{"compound": "Hf6MoIr5", "space_group": "Cmmm", "method": "r²SCAN", "D(E_F) with spin-orbit interaction [per eV per atom]": 0.52}
{"compound": "Ce1 K2 Pu2 S6", "space_group": "C2/m, #12", "method": "r²SCAN+rVV10", "D(E_F) with spin-orbit interaction [per eV per atom]": 0.65}
{"compound": "La5 Rh1 Sb2", "space_group": "Pnma, #62", "method": "r²SCAN+rVV10", "D(E_F) with spin-orbit interaction [per eV per atom]": 0.79}
{"compound": "Bi1 Ca1 Pd6", "space_group": "P4/mmm, #123", "method": "r²SCAN", "D(E_F) with spin-orbit interaction [per eV per atom]": 0.45}
{"compound": "Pd3 Te2", "space_group": "R32, #155", "method": "r²SCAN", "D(E_F) with spin-orbit interaction [per eV per atom]": 0.34}
{"compound": "Ag3 Ge1 Te4", "space_group": "I-42m, #121", "method": "r²SCAN+rVV10", "D(E_F) with spin-orbit interaction [per eV per atom]": 0.54}
{"compound": "HfTi2Pd4As4", "space_group": "Pm", "method": "r²SCAN", "D(E_F) with spin-orbit interaction [per eV per atom]": 0.16}
{"compound": "ScPd4Sn", "space_group": "C2/m", "method": "r²SCAN", "D(E_F) with spin-orbit interaction [per eV per atom]": 0.44}
{"compound": "3R-Ta2CS2", "space_group": "R-3m, #166", "method": "r²SCAN+rVV10", "D(E_F) with spin-orbit interaction [per eV per atom]": 0.27, "cohesive energy with SOC [eV per atom]": 7.00}
{"compound": "Fe3 Ir12 V1", "space_group": "P4/mmm, #123", "method": "r²SCAN", "D(E_F) with spin-orbit interaction [per eV per atom]": 0.85, "cohesive energy with SOC [eV per atom]": 6.15}
{"compound": "ordered Hf0.5Ti0.5Mo2", "space_group": "F-43m, #216", "method": "r²SCAN", "D(E_F) with spin-orbit interaction [per eV per atom]": 0.50}
{"compound": "Ca2 Co1 Sn8", "space_group": "P4/mmm, #123", "method": "r²SCAN", "D(E_F) with spin-orbit interaction [per eV per atom]": 0.32}